Q: What does DFT (r2SCAN) give for a neutral F-site vacancy (VF) in weberite-type Ag2MgGaF7 (Wyckoff site 8h, x = 0, y = 0.09, z = 0.28, fluorine-rich growth)?
A: The unrelaxed formation energy is 5.13 eV and the change of net moment is 1 μB.

Task: estimate the r²SCAN+rVV10 shifted to the HSE06 gap result for triclinic C8H6ClN3O (No. 2).
Answer: refractive index at 589 nm (at 14° from b) 1.52, refractive index at 589 nm (at 28° from a) 1.92 and refractive index at 589 nm (at 31° from c) 2.12

Task: estimate the r²SCAN+rVV10 result for TiSi2 (010) (C54 structure) covered by CuPd (110).
Answer: spacing 1.53 Å

Task: estimate the r²SCAN+U result for monoclinic BaYCr2O8 (No. 5).
Answer: elastic constant (C44) 19.1 GPa, elastic constant (C55) 21.3 GPa, elastic constant (C66) 32.6 GPa, elastic constant (C15) 6.0 GPa, elastic constant (C25) -6.9 GPa and elastic constant (C35) -4.1 GPa

Q: What does r²SCAN+rVV10 give for rhombohedral La4S3 (No. 166)?
A: The magnetic moment is 0.00 μB/atom.

Q: What does DFT (r2SCAN) give for Sr3Mg6In5 (Immm)?
A: The phonon energy below which half of the resistivity at 77 K lies is 8.4 meV.

Task: estimate the N12 result for Ni3AuSn2 (P6/mmm) (on the lattice of Ni3InSn2).
Answer: calculated band gap 0.00 eV

Q: What does DFT (r2SCAN) give for tetragonal Rb2Ca2SbBi (No. 99) (-1.5% uniaxial strain parallel to [100])?
A: The lowest optical phonon at the zone centre (negative if imaginary) is 45.70 cm⁻¹, the mean electronic relative permittivity is 5.721 and the long-wavelength refractive index (mean over directions) is 2.392.